## CsRbCd2P2 [P4mm]
PET-MAD-S 1.6+D3(BJ) (machine-learned potential) results
unit-cell volume: 167.5 Å³
number of formula units Z: 1

## Ni2PdSi6 [No. 139]
r2SCAN meta-GGA results
unit cell volume (18 atoms): 251.9 Å³